DFT results

Ga₄Fe₃Zr₂ (Fmmm, no. 69)
functional: r²SCAN
electrons per atom (filled shells, Zr 4d): 3.1
band centre from the Fermi level (filled shells, Zr 4d): -2.14 eV
electrons per atom (filled shells, Fe 3d): 6.7
band centre from the Fermi level (filled shells, Fe 3d): -2.54 eV
electrons per atom (filled shells, Ga 4s): 1.1
band centre from the Fermi level (filled shells, Ga 4s): -6.68 eV